Computed values

- Y2Ga3Al3 (Pmmm): LDA (VWN) DOS within ~0.2 eV of EF 0.398 states/eV per atom
- orthorhombic Sc2PtSb (Amm2): r2SCAN (ρλ)_max (worst transport axis) 42.3 ×10⁻¹⁶ Ω m²
- La2I5 (P21/m): r²SCAN+rVV10 shifted to the HSE06 gap principal refractive index at 589 nm (26° from a) 2.19, n(589 nm) at 26° from c 2.35, refractive index at 589 nm for light polarized along b 2.38
- Hf4Co2In3Ga2 (P2/m): r2SCAN DOS at EF 0.32 per eV per atom
- tetragonal Ti2W (I4/mmm): HSE06 lowest ω_opt(Γ) (< 0 if imaginary) 161.7 cm-1
- monoclinic Ca2TaMoO6 (P2_1/c), 300 K: r²SCAN+U 100 × F_cubic/F_harmonic at classical thermal displacements 15, percent 4-phonon contribution to τ⁻¹ of heat-carrying phonons 8, percentage of lattice thermal conductivity from wave-like tunnelling 8
- tetragonal Sr2ZnIn4Ga3 (P-4m2): r2SCAN average Bader charge of Sr 1.39 e, average Bader charge of Zn -0.23 e, average Bader charge of In -0.27 e, average Bader charge of Ga -0.50 e
- SrFeIrO6 (P312): Boltzmann equation in r²SCAN proportion of κL due to wave-like phonon tunnelling at 300 K (Boltzmann equation, r2SCAN) 3.00 %, mean relative phonon linewidth at 300 K (r2SCAN) 1.7 %
- hexagonal PrNi4B (P6/mmm): r2SCAN bare Drude plasma energy 3.48 eV, smallest principal Drude plasma energy ħω_p 2.64 eV, energy of the lowest-lying plasmon 11.97 eV, quasi-static Q_LSPR (−ε1/ε2) at 633 nm 0.28, solar-weighted absorptance of an optically thick sample 38 %, daylight transmittance of a 10 nm film 21 %
- CuAu-type NbIr: r2SCAN plasma frequency 7.88 eV, r.m.s. Fermi speed 7.10 ×10⁵ m/s, ρ0 × λ 5.92 ×10⁻¹⁶ Ω m², ωp,min 7.81 eV, maximum plasma frequency 7.92 eV, product of resistivity and electron mean free path along the most favourable axis 5.78 ×10⁻¹⁶ Ω m²
- monoclinic ordered BaSn0.5Si0.5S3 (C2): MACE-MPA-0 (machine-learned potential) ΔHf -1.19 eV atom⁻¹
- MgAs2Se4 (R-3m): r²SCAN+rVV10 hole effective mass in the ab plane 1.1 m_0, hole effective mass along the c axis 3.1 m_0
- trigonal ordered In0.25Ga0.25Al0.5Cl2 (P-3m1): r²SCAN + SOC electronic band gap at the r2SCAN+SOC level 4.20 eV
- tetragonal Ti8PdAg3 (P4/mmm): r2SCAN (remark: metallic, and in good metals electrons carry most of the heat) ratio of bulk modulus to shear modulus 2.44, longitudinal acoustic velocity 5.41 km/s, shear wave velocity 2.78 km/s, Debye-averaged speed of sound 3.12 km/s, Debye temperature θD 362 K, minimum lattice thermal conductivity 0.93 W/mK
- monoclinic Na2Cu2US4 (C2/m): r²SCAN shifted to the HSE06 gap refractive index n for 589 nm light polarised normal to (001) 2.34, a-axis refractive index at 589 nm 2.71, refractive index at 589 nm for light polarized along b 3.00
- orthorhombic Sc5HfAu6 (Immm): r2SCAN Hf quadrupolar asymmetry parameter ηQ 0.69
- rhombohedral K2MoBr6 (R-3): r2SCAN total magnetic moment per atom 0.22 Bohr magnetons per atom
- rhombohedral MnFeO3 (R3): SevenNet-0 (machine-learned potential) Voigt–Reuss–Hill shear modulus 45.05 GPa, Young's modulus (Voigt–Reuss–Hill average) 119.6 GPa, elastic stiffness constant C11 178.3 GPa, elastic stiffness constant C12 91.92 GPa, elastic stiffness constant C13 77.76 GPa, elastic stiffness constant C33 189.2 GPa
- monoclinic Fe3CuSb8 (P2/m): r2SCAN total magnetic moment per atom 0.00 Bohr magnetons per atom
- monoclinic LiEuVF6 (C2/c): HSE06 calculated band gap Eg 0.30 eV
- tetragonal Rb2TcClF5 (I4mm): r²SCAN shifted to the HSE06 gap direct absorption onset at α = 1 μm⁻¹ 4.30 eV, calculated optical absorption onset relative to Eg 0.07 eV, direct absorption onset at α = 10 μm⁻¹ 5.88 eV, optical absorption coefficient for vertical transitions at a wavelength of 589 nm 0.00 per μm, ideal solar conversion efficiency of a 0.5 micron thick PV cell without phonon-assisted absorption 0.0 %
- cubic indium phosphide (110) covered by NaCl-type lithium hydride (100): r²SCAN+rVV10 ideal work of separation (W_sep) 0.510 J m⁻², minimum interfacial distance 1.93 Å, interface dipole potential step ΔV -1.88 eV
- rhombohedral Gd2AuAl6Si4 (R-3m): r2SCAN reflectance at 450 nm 48 %, reflectance at 550 nm 47 %, reflectance at 633 nm 49 %, reflectance at 650 nm 49 %
- orthorhombic lanthanum indate (110) covered by 413 MAX phase AlTi4N3(0001): r²SCAN+rVV10 minimum interfacial distance 2.00 Å, interface dipole potential step ΔV 1.08 eV
- amorphous Sn51Ga39Zn10 oxide: r²SCAN+rVV10 (remark: a learned potential made the glass) mean Born effective charge of gallium 3.03 e, mean Born effective charge of oxygen -2.03 e, mean Born effective charge of tin 4.03 e, mean Born effective charge of zinc 2.25 e
- orthorhombic ScZrZn4 (Immm): r2SCAN width of the energy range where the principal components of Re ε differ in sign 0.00 eV, mean imaginary dielectric constant ε₂ due to interband transitions at wavelengths of 800 to 2500 nm 29
- tetragonal Hf3Te2 (I4/mmm): optPBE-vdW DOS within ~0.2 eV of EF 0.558 states/eV per atom
- monoclinic SnMoS4 (Cm): rev-vdW-DF2 volume per atom 20.3 A^3/atom
- orthorhombic LaZn3As3 (Pnma): r2SCAN electronic part of the relative permittivity (εel) 15.3, ε_ion 15.4, n 3.92, birefringence δ 0.178, sub-bandgap reflectance 0.352, electronic polarisability 29.5 Å³ per formula unit
- hexagonal Ti3ZnAl3Si2 (P-62m): HSE06 DOS within ~0.2 eV of EF 0.506 states/eV per atom
- tetragonal KO2 (I4/mmm): vdW-DF3-opt2 lattice parameter a 3.845 Å, c 6.621 Å; vs observed: a = 5.7 Å (C11, CaC2 type, face-centred tetragonal cell)
- FeRhCu (P4/nmm): r2SCAN interband contribution to ε2 at 0.5 eV 35, interband contribution to ε2 at 0.75 eV 26, interband contribution to ε2 at 1 eV 33, interband contribution to ε2 at 1.25 eV 39, interband contribution to ε2 at 1.5 eV 42, interband contribution to ε2 at 2 eV 27